Calculated properties

crystal & symmetry & system & method & remark & highest-frequency Γ mode without LO–TO splitting [cm⁻¹] & experiment \\
\hline
TeO$_3$ (tellurium trioxide) & P6$_3$22 & - & PBEsol & without LO-TO splitting & 759 & - \\
Hf2S & P63/mmc & +2.4% biaxial strain in the (10-10) plane, other dimensions held & r2SCAN & without LO-TO splitting & 283 & - \\
Al4ZnGa & P4/mmm & - & SevenNet-0 (machine-learned potential) & without LO-TO splitting & 222 & - \\
AgCuZnSiSe4 & I-4 & -0.5% biaxial strain in the (100) plane & HSE12 & without LO-TO splitting & 423 & - \\
alpha-gadolinium pyrosilicate & - & - & r2SCAN & without LO-TO splitting & 1026 & - \\
Si & Ia-3 & +1.5% biaxial strain in the (110) plane & SCC-DFTB (tight binding) & without LO-TO splitting & 458 & unstrained Si (diamond, Fd-3m): highest zone-centre phonon 520.2 cm⁻¹ (single crystal, 298 K, Raman scattering) \\
MgV$_2$B$_6$ & P6/mmm & - & PET-MAD-S 1.6 (machine-learned potential) & without LO-TO splitting & 859 & - \\
ScZrGe$_4$ & F$\bar{4}$3m & - & PBEsol & without LO-TO splitting & 247 & - \\